AlCa6Li (Amm2) by r²SCAN -> unit cell volume 584.6 Å³, number of formula units Z 2
SnZnPb2Te4 (R-3m) by r²SCAN -> cell volume V (hexagonal axes) 748.6 Å³, number of atoms in the cell 24
PtMo4 (R-3m) by r2SCAN+SOC -> conventional cell volume (hexagonal axes, 15 atoms) 234.1 Å³
ordered Y3PTe0.5Se1.5 (C2/m) by r²SCAN -> volume of the conventional unit cell (24 atoms) 589.7 Å³
ZnBaOPo (P63mc) by r²SCAN -> cell volume V 217.5 Å³, number of atoms in the cell 8
PtLaP (I41md) by r²SCAN -> volume of the unit cell (12 atoms) 254.6 Å³
Al5CuCo (R3m) by r²SCAN -> cell volume (hexagonal axes, 21 atoms) 296.9 Å³
Co2Ru2NbTa (Imm2) by PBEsol -> unit cell volume 164.4 Å³, number of formula units Z 2, volume per atom 13.70 Å³
Sc2Ge2O7 (I-42d) by r²SCAN -> unit cell volume 445.3 Å³, number of formula units Z 4
YLa2Sb2 (Pnma) by PBEsol -> cell volume 640.8 Å³, number of atoms in the cell 20
ordered Ba0.5Sr0.5Hf0.5Ti0.5O3 (P4/nmm) by PBE -> conventional cell volume 273.0 Å³, number of atoms in the cell 20
ScMgSe2 (P4/mmm) by PET-OMat-S (machine-learned potential) -> unit-cell volume 83.49 Å³, number of formula units Z 1
Sn2HgSrP2 (P-3m1) by r2SCAN+rVV10 -> unit cell volume (Z = 1) 158.0 Å³
NH4Cd2ClF4 (Pnma) by r²SCAN -> volume of the conventional unit cell (48 atoms) 553.4 Å³, volume per atom 11.53 Å³
Sn4Mn (I4/mmm) by r2SCAN+rVV10 -> conventional cell volume 250.5 Å³, number of atoms in the cell 10, volume per atom 25.05 Å³
AuCaSb (P63mc) by SevenNet-l3i5 (machine-learned potential) -> volume of the unit cell 151.5 Å³, number of formula units Z 2